AuIrMg2 (P4/mmm, No. 123); r²SCAN; imaginary part of the interband dielectric function at 0.5 eV: 43; imaginary part of the interband dielectric function at 0.75 eV: 42; imaginary part of the interband dielectric function at 1 eV: 32; imaginary part of the interband dielectric function at 1.25 eV: 24; imaginary part of the interband dielectric function at 1.5 eV: 21; imaginary part of the interband dielectric function at 2 eV: 17